Simulation summary

crystal, space group, method, remark, result
Ag2CoP2O7, C2/c, PBE+U, -, net moment m per formula unit 0.00 μ_B
silicon dioxide, Ibam, r2SCAN, -, net moment per formula unit 0.00 μB
FePtNi2, I-4m2, r2SCAN, -, net magnetic moment 5.00 μB per formula unit
Si2H5Cl3, Cm, r²SCAN+D4, -, magnetic moment per formula unit 0.00 μB
TaV2C3, P-6m2, WC, another spin order may be lower, magnetic moment per formula unit 1.33 μB
YTcSi2, Cmcm, r2SCAN, the magnetic order is undecided, net moment m per formula unit 0.34 μ_B
tetrapotassium divanadate, C2/m, r²SCAN+U, -, net magnetic moment 0.00 μB per formula unit
NaAl(CN2)2, Pbcn, B3LYP, -, total magnetization 0.00 μB per formula unit
AlGe3N5, C2/m, r2SCAN, -, total magnetization 0.00 μB per formula unit
CoPd, P4/mmm, r2SCAN, -, total spin moment per formula unit 2.4 μB
PNH3Cl3, Pmn21, r²SCAN+rVV10, -, net magnetic moment 0.00 μB per formula unit
Ti3RhH, P42/mmc, r²SCAN+rVV10, the magnetic order is undecided, total magnetic moment 0.23 μB/formula unit
Ra3Nb2O8, R-3m, r²SCAN+rVV10, -, magnetic moment 0.00 μB/formula unit
MnAl, Pm-3m, optPBE-vdW, another spin order may be lower, total magnetic moment per formula unit 1.85 μB
BaBeNH, Pmc21, PBE0, -, total spin moment per formula unit 0.00 μB
PuNb2Si2Sb2, I4/mmm, PBE, -, net moment per formula unit 5.84 μB